r2SCAN+rVV10 shifted to the HSE06 gap run on Y₆IrI₁₀ in P-1, #2 finished: RI (long-wavelength limit) = 2.69, electronic part of the relative permittivity (εel) = 7.22, 589 nm refractive index = 2.52, static electronic birefringence = 0.242, optical birefringence at 589 nm = 0.533, photon energy hν at the 1 per micron onset of direct absorption = 0.59 eV
r2SCAN+rVV10 shifted to the HSE06 gap run on C₆H₈Na₂O₁₁S₂ in P-1, #2 finished: RI (long-wavelength limit) = 1.71, electronic part of the relative permittivity (εel) = 2.92, 589 nm refractive index = 1.75, static electronic birefringence = 0.248, optical birefringence at 589 nm = 0.287, Vd = 26